First-principles data

crystal; symmetry; case; functional; remark; result
Ba4ONF2; P2/m; -; r2SCAN meta-GGA; -; "reflectance (λ = 450 nm) 11 %; reflectance (λ = 550 nm) 7 %; reflectance (λ = 633 nm) 3 %; reflectance (λ = 650 nm) 3 %"
orthorhombic palladium(II) selenite; Pnma; -; r2SCAN meta-GGA; -; bulk modulus 34 GPa
triclinic TiTaNb₃ intermetallic; P1̄; -; r2SCAN meta-GGA; -; "lattice parameter a 4.616 angstrom; unit cell dimension b 5.768 angstrom; lattice parameter c 7.338 angstrom"
MgTi2O2(PO4)2; Fdd2; -; r2SCAN meta-GGA; -; energy offset between the first and second valence bands 0.00 eV
orthorhombic Ti₄Ta₅O (titanium tantalum oxide); Immm; -; r2SCAN meta-GGA; -; average volume per atom 16.2 Å³ per atom
In2Se3-tet/hafnium trisulfide van der Waals heterostructure; -; -; r²SCAN+rVV10; -; "interlayer binding energy per unit area 14.02 meV/Å^2; interface spacing 3.449 angstrom; interface dipole (ID) 0.02 eV"
triclinic C₁₇H₁₄O₆S; P1̄; -; r²SCAN+rVV10; -; "⟨q_Bader⟩(C) 0.19 e; ⟨q_Bader⟩(H) 0.08 e; ⟨q_Bader⟩(O) -1.25 e; ⟨q_Bader⟩(S) 3.19 e"
amorphous Ge18Te72Se10; -; -; r²SCAN+rVV10; a learned potential made the glass; ρ 5.31 g/cm^3
rhombohedral CaY₂Ni₉ intermetallic; R3̄m; -; r2SCAN meta-GGA; -; "⟨V_Bader⟩(Ca) 12.2 Å3; ⟨V_Bader⟩(Y) 14.4 Å3; ⟨V_Bader⟩(Ni) 14.3 Å3"
rhombohedral Al₂In₂P₃Sb; R3m; -3% biaxial strain in the (11-20) plane; DFT-LDA; -; electronic DOS in a window of about ±0.2 eV centered on the Fermi energy 0.072 states/eV per atom
Nd3InC; Pm-3m; -; r²SCAN+rVV10; 4f moments left out; total magnetic moment per atom 0.00 μB per atom
monoclinic Cs₂CaSe₂ (cesium calcium selenide); C2/c; -; HISS; -; "calculated max. energy gap near E_F 3.401 eV; calculated E_LUMO − E_HOMO 3.401 eV"